compound  symmetry  theory  result
RbInS2  I4/mcm  WC  unit cell volume (16 atoms) 429.9 Å³
Be2YN2Cl  P-6m2, hexagonal  GGA-PBE  unit cell volume 71.26 Å³; number of atoms in the cell 6; volume per atom 11.88 Å³